crystal & symmetry & system & theory & remark & formation energy [eV per atom] & expt. \\
\hline
hexagonal NbV$_{2}$ & P6$_{3}$/mmc & - & DFT (r2SCAN) & - & -0.06 & - \\
monoclinic Y$_{2}$IrGa$_{3}$ & Cm & - & DFT (r2SCAN) & - & -0.83 & - \\
trigonal BaInNpO$_{6}$ & P$\bar{3}$1c & - & DFT (r2SCAN) & - & -2.55 & - \\
monoclinic Ba$_{2}$CuO$_{2}$(BO$_{3}$) & P2$_{1}$ & - & DFT (r2SCAN) & - & -2.37 & - \\
Cd2Pb2SeS3 & C2 & - & DFT (r2SCAN) & - & -0.68 & - \\
RbLi6NbO6 & R-3m & - & DFT (r2SCAN) & - & -2.32 & - \\
tetragonal RuAgSn$_{4}$ & I422 & - & r2SCAN+rVV10 & - & 0.01 & - \\
CuIn3Te5 & P3m1 & - & r2SCAN+rVV10 & - & -0.35 & - \\
cubic Ti$_{10}$Mo$_{6}$N$_{15}$ & Im$\bar{3}$m & - & DFT (r2SCAN) & - & -1.39 & - \\
Cu2ZnSnO4 & I-42m & - & r2SCAN+rVV10 & - & -1.00 & - \\
monoclinic K$_{12}$Ga$_{5}$Ge$_{7}$H$_{41}$ & Pm & - & DFT (r2SCAN) & - & -0.21 & - \\
Zr5Ge0.75Sb2.25 & P63/mcm & random alloy & DFT (r2SCAN) & - & -0.79 & - \\
triclinic K$_{2}$PbVCl$_{6}$ & P$\bar{1}$ & - & r2SCAN+U+rVV10 & - & -1.77 & - \\
CdAl2O4 & Imma & - & r2SCAN+rVV10 & - & -2.57 & CdAl2O4 (phase not stated): formation enthalpy = -458.8 kcal/mol (298 K) \\
triclinic AgSn$_{4}$(PO$_{4}$)$_{6}$ & P$\bar{1}$ & - & DFT (r2SCAN) & - & -2.09 & - \\
MnNi2Pt & P4/mmm & - & DFT (r2SCAN) & - & -0.36 & - \\
tetragonal LiCa$_{2}$Si$_{2}$ & P4/mbm & - & DFT (r2SCAN) & - & -0.43 & - \\
orthorhombic HfZnGa & Imma & - & DFT (r2SCAN) & - & -0.41 & - \\
tetragonal ScZrP$_{2}$ & P4/mmm & - & r2SCAN+SOC & - & -1.64 & - \\
orthorhombic CaAgGa$_{2}$Si & Imm2 & - & DFT-PBEsol & - & -0.37 & - \\
monoclinic Sr$_{2}$InN & P2$_{1}$/m & - & r2SCAN+rVV10 & - & -0.62 & - \\
CsYSe4 & P4/nbm & - & r2SCAN+rVV10 & - & -1.38 & - \\
trigonal Cd$_{4}$Be$_{2}$STe$_{5}$ & P3m1 & - & r2SCAN+D3(BJ) & doubtful: it includes the strain energy of another functional's geometry & -0.40 & - \\
triclinic Hg$_{3}$As$_{4}$O$_{12}$Br$_{2}$ & P$\bar{1}$ & - & r2SCAN+rVV10 & - & -1.08 & - \\